DFT results

crystal & symmetry & system & theory & remark & result \\
\hline
trigonal GaInMnF6 & P312 & - & r2SCAN+U & - & rms displacement of F along c at 298 K 0.193 Å; u_rms,⊥c(F, 298 K) 0.163 Å \\
tetragonal Al2Au2Sm & P4/nmm & - & r2SCAN & - & Fermi-level density of states 0.43 per eV per atom \\
Sc3Ru2RhGa3 & P-62m & - & r2SCAN & - & zz component of the Sc electric-field-gradient tensor in its principal axis system 1.63 ×10²¹ V/m²; (V_xx − V_yy)/V_zz at the Sc site 0.15; abs(C_Q) for Sc 8.66 MHz; Sc NQR frequency ν_NQR (highest line) 1.85 MHz; zz component of the Ru electric-field-gradient tensor in its principal axis system 5.25 ×10²¹ V/m²; (V_xx − V_yy)/V_zz at the Ru site 0.00 \\
monoclinic ordered CuAlSe0.5S1.5 & C2 & fluorine-for-sulfur substitution, site 4c at 0.25 0.27 0.74, in the growth that favours it most & r2SCAN with HSE06 band edges & - & formation energy (E_F = E_g/2) 2.06 eV \\
monoclinic NbTi5N6 & C2/m & - & r2SCAN & - & 11 component of the elastic stiffness tensor in Voigt notation 547 GPa; 12 component of the elastic stiffness tensor in Voigt notation 166 GPa; 13 component of the elastic stiffness tensor in Voigt notation 191 GPa; 22 component of the elastic stiffness tensor in Voigt notation 544 GPa; 23 component of the elastic stiffness tensor in Voigt notation 193 GPa; 33 component of the elastic stiffness tensor in Voigt notation 518 GPa \\
orthorhombic PtCuIrNb & Pmmm & - & PBEsol & - & crystallographic density D_x 15.64 g cm⁻³; avg. NN distance r_NN 2.678 Å; cell length a 3.727 Å; b lattice parameter 3.846 Å; lattice parameter c 4.027 Å; average nearest-neighbor distance at the 12-coordinate Cu site 2.735 Å \\
epidote (Ca2FeAl2Si3O13H) & - & - & r2SCAN+U & - & B/G ratio 1.85; P-wave velocity V_P 7.72 km s⁻¹; transverse acoustic velocity 4.33 km s⁻¹; v_m 4.81 km s⁻¹; θ_Debye 655 K; glass limit of κ_lat 1.9 W/m-K \\
triclinic TiIn2NaBr6 & P-1 & - & r2SCAN+U+rVV10 shifted to the HSE06 gap & - & n (λ = 589 nm, E at 33° to b) 2.18; 589 nm refractive index along an indicatrix axis inclined at 18° to a 2.20; RI at 589 nm (24° from the c axis) 2.27 \\
CdBeSe2 & I-42d & - & r2SCAN & - & mean atomic volume 22.2 Å^3/atom \\
rhombohedral ordered SrSe0.5S0.5 & R3m & - & r2SCAN+rVV10 shifted to the HSE06 gap & - & n_∞ 2.13; ε_∞ 4.54; refractive index at 589 nm 2.22; Δn(λ → ∞) 0.057; optical birefringence at 589 nm 0.071; Abbe's number 16 \\
interface of Ga0.875In0.125N with AlN on Al0.3125Ga0.6875N(0001) & - & - & HSE06 + spin-orbit coupling & - & band offset CBM(AlN) − CBM(In0.125Ga0.875N) 1.75 eV; theoretical bandgap of Ga0.875In0.125N 2.74 eV; theoretical bandgap of AlN 5.25 eV \\
tetragonal ordered Hf0.25Zr0.75VN & I4mm & - & r2SCAN & without LO-TO splitting & highest optical phonon frequency at Γ 543 1/cm \\